Calculated properties

Calculations on electrons as charge carriers in triclinic LiIn(IO3)4 (P-1) with r²SCAN + spin-orbit coupling yield a Seebeck coefficient (1e+18 cm⁻³ doping, 900 K) of -709 μV/K, a Seebeck coefficient (1e+19 cm⁻³ doping, 900 K) of -511 μV/K, a Seebeck coefficient (1e+20 cm⁻³ doping, 900 K) of -314 μV/K and a Seebeck coefficient (1e+21 cm⁻³ doping, 900 K) of -130 μV/K.
Calculations on electrons as charge carriers in tetragonal SrAu2F8 (I422) with r²SCAN + spin-orbit coupling yield a Seebeck coefficient (1e+18 cm⁻³ doping, 900 K) of -819 μV/K, a Seebeck coefficient (1e+19 cm⁻³ doping, 900 K) of -620 μV/K, a Seebeck coefficient (1e+20 cm⁻³ doping, 900 K) of -422 μV/K and a Seebeck coefficient (1e+21 cm⁻³ doping, 900 K) of -223 μV/K.
With r²SCAN + spin-orbit coupling, we obtain for holes in the valence band of orthorhombic Bi2MoO6 (Cmce) (remark: The undoped crystal's own electrons and holes change the coefficient by 10 μV/K or more up to 10¹⁹ per cm³ at 600 K and up to 10²⁰ at 900 K, and the second set's often at heavier doping and lower temperature too. Those values, of which some even have their sign reversed, hang on the gap, and on giving electrons and holes the same relaxation time. r2SCAN usually makes a gap too narrow) a Seebeck coefficient (1e+18 cm⁻³ doping, 900 K) of -203 μV/K, a Seebeck coefficient (1e+19 cm⁻³ doping, 900 K) of -174 μV/K, a Seebeck coefficient (1e+20 cm⁻³ doping, 900 K) of 228 μV/K and a Seebeck coefficient (1e+21 cm⁻³ doping, 900 K) of 249 μV/K.
With HSE06 + spin-orbit coupling, we obtain for electrons as charge carriers in trigonal BaBi2O6 (P-31m) a Seebeck coefficient (1e+18 cm⁻³ doping, 900 K) of -543 μV/K, a Seebeck coefficient (1e+19 cm⁻³ doping, 900 K) of -346 μV/K and a Seebeck coefficient (1e+20 cm⁻³ doping, 900 K) of -165 μV/K.
Calculations on holes in NbO(PO4) (P4/n) with r²SCAN + spin-orbit coupling yield a Seebeck coefficient (1e+18 cm⁻³ doping, 900 K) of 863 μV/K, a Seebeck coefficient (1e+19 cm⁻³ doping, 900 K) of 665 μV/K, a Seebeck coefficient (1e+20 cm⁻³ doping, 900 K) of 467 μV/K and a Seebeck coefficient (1e+21 cm⁻³ doping, 900 K) of 270 μV/K.
Calculations on holes in the valence band of pyrite-type PdN2 with r²SCAN + spin-orbit coupling (remark: The undoped crystal's own electrons and holes change the coefficient by 10 μV/K or more up to 10²⁰ per cm³ at 300 K, up to 10²¹ at 600 K and up to 10²¹ at 900 K, and the second set's often at heavier doping and lower temperature too. Those values hang on the gap, and on giving electrons and holes the same relaxation time. r2SCAN usually makes a gap too narrow. HSE06 gives these bands a gap of 0.16 eV) yield a Seebeck coefficient (1e+18 cm⁻³ doping, 900 K) of 11 μV/K, a Seebeck coefficient (1e+19 cm⁻³ doping, 900 K) of 12 μV/K, a Seebeck coefficient (1e+20 cm⁻³ doping, 900 K) of 23 μV/K and a Seebeck coefficient (1e+21 cm⁻³ doping, 900 K) of 97 μV/K.
Calculations on electrons in Er2Si2O7 (C2/m) with DFT-HSE06 yield a Seebeck coefficient (1e+18 cm⁻³ doping, 900 K) of -546 μV/K, a Seebeck coefficient (1e+19 cm⁻³ doping, 900 K) of -349 μV/K and a Seebeck coefficient (1e+20 cm⁻³ doping, 900 K) of -165 μV/K.
With HSE06 + spin-orbit coupling, we obtain for electrons as charge carriers in orthorhombic SnSiP3 (Pnma) a Seebeck coefficient (1e+18 cm⁻³ doping, 900 K) of -2 μV/K, a Seebeck coefficient (1e+19 cm⁻³ doping, 900 K) of -2 μV/K, a Seebeck coefficient (1e+20 cm⁻³ doping, 900 K) of -1 μV/K and a Seebeck coefficient (1e+21 cm⁻³ doping, 900 K) of 2 μV/K.
Calculations on electrons in zinc-blende InSb (F-43m) with r²SCAN + spin-orbit coupling (remark: The undoped crystal's own electrons and holes change the coefficient by 10 μV/K or more up to 10¹⁸ per cm³ at 600 K and up to 10¹⁹ at 900 K, and the second set's often at heavier doping and lower temperature too. Those values hang on the gap, and on giving electrons and holes the same relaxation time. r2SCAN can close a real gap. HSE06 gives these bands a gap of 0.12 eV) yield a Seebeck coefficient (1e+18 cm⁻³ doping, 900 K) of -93 μV/K and a Seebeck coefficient (1e+19 cm⁻³ doping, 900 K) of -147 μV/K.
Calculations on electrons in K2NaGaAs2 (Ibam) with HSE06 + spin-orbit coupling yield a Seebeck coefficient (1e+18 cm⁻³ doping, 900 K) of -574 μV/K, a Seebeck coefficient (1e+19 cm⁻³ doping, 900 K) of -387 μV/K, a Seebeck coefficient (1e+20 cm⁻³ doping, 900 K) of -246 μV/K and a Seebeck coefficient (1e+21 cm⁻³ doping, 900 K) of -133 μV/K.
Calculations on holes in the valence band of cubic Tl3VS4 (I-43m) with r²SCAN + spin-orbit coupling yield a Seebeck coefficient (1e+18 cm⁻³ doping, 900 K) of 847 μV/K, a Seebeck coefficient (1e+19 cm⁻³ doping, 900 K) of 649 μV/K, a Seebeck coefficient (1e+20 cm⁻³ doping, 900 K) of 451 μV/K and a Seebeck coefficient (1e+21 cm⁻³ doping, 900 K) of 254 μV/K.
Calculations on holes in the valence band of orthorhombic Y3ScO6 (Cmc2_1) with HSE06 + spin-orbit coupling yield a Seebeck coefficient (1e+18 cm⁻³ doping, 900 K) of 791 μV/K, a Seebeck coefficient (1e+19 cm⁻³ doping, 900 K) of 593 μV/K, a Seebeck coefficient (1e+20 cm⁻³ doping, 900 K) of 395 μV/K and a Seebeck coefficient (1e+21 cm⁻³ doping, 900 K) of 205 μV/K.
With HSE06 + spin-orbit coupling, we obtain for electrons as charge carriers in tetragonal Cu2InAlTe4 (I-4) a Seebeck coefficient (1e+18 cm⁻³ doping, 900 K) of -591 μV/K, a Seebeck coefficient (1e+19 cm⁻³ doping, 900 K) of -395 μV/K, a Seebeck coefficient (1e+20 cm⁻³ doping, 900 K) of -216 μV/K and a Seebeck coefficient (1e+21 cm⁻³ doping, 900 K) of -87 μV/K.
With r²SCAN + spin-orbit coupling, we obtain for holes in the valence band of double perovskite Ba2YBiO6 a Seebeck coefficient (1e+18 cm⁻³ doping, 900 K) of 856 μV/K, a Seebeck coefficient (1e+19 cm⁻³ doping, 900 K) of 658 μV/K, a Seebeck coefficient (1e+20 cm⁻³ doping, 900 K) of 460 μV/K and a Seebeck coefficient (1e+21 cm⁻³ doping, 900 K) of 263 μV/K.
With r²SCAN + spin-orbit coupling, we obtain for electrons as charge carriers in tetragonal HfSiTe (P4/nmm) (remark: The undoped crystal's own electrons and holes change the coefficient by 10 μV/K or more up to 10²¹ per cm³ at 300 K, up to 10²¹ at 600 K and up to 10²¹ at 900 K, and the second set's often at heavier doping and lower temperature too. Those values hang on the overlap, and on giving electrons and holes the same relaxation time. r2SCAN can close a real gap. HSE06 gives these bands no gap) a Seebeck coefficient (1e+18 cm⁻³ doping, 900 K) of -4 μV/K, a Seebeck coefficient (1e+19 cm⁻³ doping, 900 K) of -4 μV/K and a Seebeck coefficient (1e+20 cm⁻³ doping, 900 K) of -3 μV/K.
With HSE06 + spin-orbit coupling, we obtain for holes in the valence band of cubic Ca2RuH6 (Fm-3m) (remark: The holes are so heavy that they may hop rather than move in bands, which the calculation assumes) a Seebeck coefficient (1e+18 cm⁻³ doping, 900 K) of 944 μV/K, a Seebeck coefficient (1e+19 cm⁻³ doping, 900 K) of 746 μV/K, a Seebeck coefficient (1e+20 cm⁻³ doping, 900 K) of 547 μV/K and a Seebeck coefficient (1e+21 cm⁻³ doping, 900 K) of 350 μV/K.
With HSE06 + spin-orbit coupling, we obtain for holes in WTe2 (P-6m2) a Seebeck coefficient (1e+18 cm⁻³ doping, 900 K) of 442 μV/K, a Seebeck coefficient (1e+19 cm⁻³ doping, 900 K) of 396 μV/K, a Seebeck coefficient (1e+20 cm⁻³ doping, 900 K) of 208 μV/K and a Seebeck coefficient (1e+21 cm⁻³ doping, 900 K) of 75 μV/K.
Calculations on holes in the valence band of tetragonal Cd2GeSiP4 (I-4) with r²SCAN + spin-orbit coupling yield a Seebeck coefficient (1e+18 cm⁻³ doping, 900 K) of 709 μV/K, a Seebeck coefficient (1e+19 cm⁻³ doping, 900 K) of 512 μV/K, a Seebeck coefficient (1e+20 cm⁻³ doping, 900 K) of 321 μV/K and a Seebeck coefficient (1e+21 cm⁻³ doping, 900 K) of 155 μV/K.
Calculations on holes in the valence band of tetragonal RbAlF4 (P4/mbm) with r²SCAN + spin-orbit coupling (remark: The holes are so heavy that they may hop rather than move in bands, which the calculation assumes) yield a Seebeck coefficient (1e+18 cm⁻³ doping, 900 K) of 900 μV/K, a Seebeck coefficient (1e+19 cm⁻³ doping, 900 K) of 702 μV/K, a Seebeck coefficient (1e+20 cm⁻³ doping, 900 K) of 503 μV/K and a Seebeck coefficient (1e+21 cm⁻³ doping, 900 K) of 305 μV/K.
Calculations on electrons in Cu3AsSeS3 (Cm) with r²SCAN + spin-orbit coupling (remark: The undoped crystal's own electrons and holes change the coefficient by 10 μV/K or more up to 10²⁰ per cm³ at 300 K, up to 10²⁰ at 600 K and up to 10²¹ at 900 K, and the second set's often at heavier doping and lower temperature too. Those values, of which some even have their sign reversed, hang on the overlap, and on giving electrons and holes the same relaxation time. r2SCAN can close a real gap. HSE06 gives these bands a gap of 0.39 eV) yield a Seebeck coefficient (1e+18 cm⁻³ doping, 900 K) of 50 μV/K, a Seebeck coefficient (1e+19 cm⁻³ doping, 900 K) of 49 μV/K, a Seebeck coefficient (1e+20 cm⁻³ doping, 900 K) of 34 μV/K and a Seebeck coefficient (1e+21 cm⁻³ doping, 900 K) of -61 μV/K.
With r²SCAN + spin-orbit coupling, we obtain for electrons as charge carriers in rhombohedral BaNb2O3(AsO4)2 (R-3m) a Seebeck coefficient (1e+18 cm⁻³ doping, 900 K) of -716 μV/K, a Seebeck coefficient (1e+19 cm⁻³ doping, 900 K) of -518 μV/K, a Seebeck coefficient (1e+20 cm⁻³ doping, 900 K) of -328 μV/K and a Seebeck coefficient (1e+21 cm⁻³ doping, 900 K) of -184 μV/K.
With r²SCAN + spin-orbit coupling, we obtain for holes in the valence band of orthorhombic Pb3O4 (Pbam) a Seebeck coefficient (1e+18 cm⁻³ doping, 900 K) of 585 μV/K, a Seebeck coefficient (1e+19 cm⁻³ doping, 900 K) of 390 μV/K, a Seebeck coefficient (1e+20 cm⁻³ doping, 900 K) of 208 μV/K and a Seebeck coefficient (1e+21 cm⁻³ doping, 900 K) of 101 μV/K.
With r²SCAN + spin-orbit coupling, we obtain for holes in the valence band of rhombohedral Ba3Lu4O9 (R3) (remark: The holes are so heavy that they may hop rather than move in bands, which the calculation assumes) a Seebeck coefficient (1e+18 cm⁻³ doping, 900 K) of 834 μV/K, a Seebeck coefficient (1e+19 cm⁻³ doping, 900 K) of 636 μV/K, a Seebeck coefficient (1e+20 cm⁻³ doping, 900 K) of 437 μV/K and a Seebeck coefficient (1e+21 cm⁻³ doping, 900 K) of 239 μV/K.
Calculations on holes in the valence band of wolframite-type ZnWO4 with r²SCAN + spin-orbit coupling yield a Seebeck coefficient (1e+18 cm⁻³ doping, 900 K) of 846 μV/K, a Seebeck coefficient (1e+19 cm⁻³ doping, 900 K) of 648 μV/K, a Seebeck coefficient (1e+20 cm⁻³ doping, 900 K) of 450 μV/K and a Seebeck coefficient (1e+21 cm⁻³ doping, 900 K) of 252 μV/K.
Calculations on electrons as charge carriers in cubic Ca4P2Se (Fd-3m) with r²SCAN + spin-orbit coupling yield a Seebeck coefficient (1e+18 cm⁻³ doping, 900 K) of -557 μV/K, a Seebeck coefficient (1e+19 cm⁻³ doping, 900 K) of -360 μV/K, a Seebeck coefficient (1e+20 cm⁻³ doping, 900 K) of -177 μV/K and a Seebeck coefficient (1e+21 cm⁻³ doping, 900 K) of -49 μV/K.
With r²SCAN + spin-orbit coupling, we obtain for holes in the valence band of orthorhombic Sr2TaN3 (Cmc2_1) a Seebeck coefficient (1e+18 cm⁻³ doping, 900 K) of 827 μV/K, a Seebeck coefficient (1e+19 cm⁻³ doping, 900 K) of 629 μV/K, a Seebeck coefficient (1e+20 cm⁻³ doping, 900 K) of 431 μV/K and a Seebeck coefficient (1e+21 cm⁻³ doping, 900 K) of 236 μV/K.
With HSE06 + spin-orbit coupling, we obtain for electrons as charge carriers in tetragonal Ba2Sr2As2O (I4/mmm) a Seebeck coefficient (1e+18 cm⁻³ doping, 900 K) of -496 μV/K, a Seebeck coefficient (1e+19 cm⁻³ doping, 900 K) of -303 μV/K and a Seebeck coefficient (1e+20 cm⁻³ doping, 900 K) of -132 μV/K.
With r²SCAN + spin-orbit coupling, we obtain for electrons as charge carriers in alpha-Ca(BH4)2 (Fddd) a Seebeck coefficient (1e+18 cm⁻³ doping, 900 K) of -593 μV/K, a Seebeck coefficient (1e+19 cm⁻³ doping, 900 K) of -395 μV/K, a Seebeck coefficient (1e+20 cm⁻³ doping, 900 K) of -206 μV/K and a Seebeck coefficient (1e+21 cm⁻³ doping, 900 K) of -70 μV/K.
With r²SCAN + spin-orbit coupling, we obtain for electrons as charge carriers in orthorhombic SrCaSn2O6 (Pmn2_1) a Seebeck coefficient (1e+18 cm⁻³ doping, 900 K) of -517 μV/K, a Seebeck coefficient (1e+19 cm⁻³ doping, 900 K) of -321 μV/K and a Seebeck coefficient (1e+20 cm⁻³ doping, 900 K) of -142 μV/K.
With r²SCAN + spin-orbit coupling, we obtain for electrons as charge carriers in orthorhombic Sr2SnS4 (Ama2) a Seebeck coefficient (1e+18 cm⁻³ doping, 900 K) of -634 μV/K, a Seebeck coefficient (1e+19 cm⁻³ doping, 900 K) of -437 μV/K, a Seebeck coefficient (1e+20 cm⁻³ doping, 900 K) of -248 μV/K and a Seebeck coefficient (1e+21 cm⁻³ doping, 900 K) of -99 μV/K.
With r²SCAN + spin-orbit coupling, we obtain for electrons as charge carriers in tetragonal ThSiS (I4/mmm) (remark: The undoped crystal's own electrons and holes change the coefficient by 10 μV/K or more up to 10²¹ per cm³ at 300 K, up to 10²¹ at 600 K and up to 10²¹ at 900 K, and the second set's often at heavier doping and lower temperature too. Those values, of which some even have their sign reversed, hang on the overlap, and on giving electrons and holes the same relaxation time. r2SCAN can close a real gap. HSE06 gives these bands no gap) a Seebeck coefficient (1e+18 cm⁻³ doping, 900 K) of 46 μV/K, a Seebeck coefficient (1e+19 cm⁻³ doping, 900 K) of 46 μV/K and a Seebeck coefficient (1e+20 cm⁻³ doping, 900 K) of 43 μV/K.
Calculations on electrons as charge carriers in monoclinic Sr2P2S6 (P2_1/c) with HSE06 + spin-orbit coupling yield a Seebeck coefficient (1e+18 cm⁻³ doping, 900 K) of -743 μV/K, a Seebeck coefficient (1e+19 cm⁻³ doping, 900 K) of -545 μV/K, a Seebeck coefficient (1e+20 cm⁻³ doping, 900 K) of -348 μV/K and a Seebeck coefficient (1e+21 cm⁻³ doping, 900 K) of -159 μV/K.